Simulation summary

1. Ra4LuIr3O12 in R-3m: r2SCAN lutetium electric field gradient (Vzz) 4.03 ×10²¹ V/m², EFG asymmetry parameter η at the Lu site 0.00, absolute value of the nuclear quadrupole coupling constant of lutetium 340 MHz, highest NQR transition frequency for Lu 72.9 MHz
2. Sc3CuC2 in P6_3/mmc: r2SCAN copper electric field gradient (Vzz) 3.69 ×10²¹ V/m², EFG asymmetry parameter η at the Cu site 0.00, absolute value of the nuclear quadrupole coupling constant of copper 19.7 MHz, highest NQR transition frequency for Cu 9.83 MHz, carbon electric field gradient (Vzz) 0.91 ×10²¹ V/m², EFG asymmetry parameter η at the C site 0.00
3. CuCNH2S2 in P2_12_12_1: r2SCAN copper electric field gradient (Vzz) 2.61 ×10²¹ V/m², EFG asymmetry parameter η at the Cu site 0.59, absolute value of the nuclear quadrupole coupling constant of copper 13.9 MHz, highest NQR transition frequency for Cu 7.33 MHz, carbon electric field gradient (Vzz) 2.71 ×10²¹ V/m², EFG asymmetry parameter η at the C site 0.03
4. BiCrI6 in C2: r2SCAN+U+rVV10 bismuth electric field gradient (Vzz) 1.62 ×10²¹ V/m², EFG asymmetry parameter η at the Bi site 0.08, absolute value of the nuclear quadrupole coupling constant of bismuth 16.6 MHz, highest NQR transition frequency for Bi 2.76 MHz, chromium electric field gradient (Vzz) -0.49 ×10²¹ V/m², EFG asymmetry parameter η at the Cr site 0.03
5. YScGa in Pnma: r2SCAN yttrium electric field gradient (Vzz) -2.56 ×10²¹ V/m², EFG asymmetry parameter η at the Y site 0.86, scandium electric field gradient (Vzz) -1.40 ×10²¹ V/m², EFG asymmetry parameter η at the Sc site 0.52, absolute value of the nuclear quadrupole coupling constant of scandium 7.47 MHz, highest NQR transition frequency for Sc 1.56 MHz
6. RbHgPd2F8 in P-1: r2SCAN rubidium electric field gradient (Vzz) 3.40 ×10²¹ V/m², EFG asymmetry parameter η at the Rb site 0.67, absolute value of the nuclear quadrupole coupling constant of rubidium 11.0 MHz, highest NQR transition frequency for Rb 5.89 MHz
7. SrAgScSe3 in C2/m: r2SCAN silver electric field gradient (Vzz) -5.12 ×10²¹ V/m², EFG asymmetry parameter η at the Ag site 0.06, strontium electric field gradient (Vzz) 3.22 ×10²¹ V/m², EFG asymmetry parameter η at the Sr site 0.74, absolute value of the nuclear quadrupole coupling constant of strontium 23.7 MHz, highest NQR transition frequency for Sr 3.77 MHz
8. TlCuSb2S4 in Cmcm: r2SCAN antimony electric field gradient (Vzz) -3.88 ×10²¹ V/m², EFG asymmetry parameter η at the Sb site 0.05, absolute value of the nuclear quadrupole coupling constant of antimony 51.0 MHz, highest NQR transition frequency for Sb 15.3 MHz
9. SrTaO2N (strontium tantalum oxynitride) in Cc: r2SCAN strontium electric field gradient (Vzz) 2.48 ×10²¹ V/m², EFG asymmetry parameter η at the Sr site 0.89, absolute value of the nuclear quadrupole coupling constant of strontium 18.3 MHz, highest NQR transition frequency for Sr 2.84 MHz, tantalum electric field gradient (Vzz) -12.5 ×10²¹ V/m², EFG asymmetry parameter η at the Ta site 0.84
10. Li3LaY2Se6 in C2/m: r2SCAN lanthanum electric field gradient (Vzz) 3.09 ×10²¹ V/m², EFG asymmetry parameter η at the La site 0.13, absolute value of the nuclear quadrupole coupling constant of lanthanum 15.4 MHz, highest NQR transition frequency for La 3.30 MHz, yttrium electric field gradient (Vzz) 0.46 ×10²¹ V/m², EFG asymmetry parameter η at the Y site 0.27
11. Ca2IrAgC in P4/mmm: r2SCAN calcium electric field gradient (Vzz) -5.41 ×10²¹ V/m², EFG asymmetry parameter η at the Ca site 0.40, absolute value of the nuclear quadrupole coupling constant of calcium 5.33 MHz, highest NQR transition frequency for Ca 1.12 MHz, carbon electric field gradient (Vzz) -5.48 ×10²¹ V/m², EFG asymmetry parameter η at the C site 0.00
12. Ti4RuRh3 in P4/mmm: r2SCAN ruthenium electric field gradient (Vzz) -0.90 ×10²¹ V/m², EFG asymmetry parameter η at the Ru site 0.00, absolute value of the nuclear quadrupole coupling constant of ruthenium 9.99 MHz, highest NQR transition frequency for Ru 3.00 MHz